Computed values

Task: estimate the r2SCAN+U result for rhombohedral Fe<sub>2</sub>Cr<sub>3</sub>O<sub>12</sub> (R32).
Answer: volume of the conventional unit cell (hexagonal axes, 51 atoms) 796.6 Å³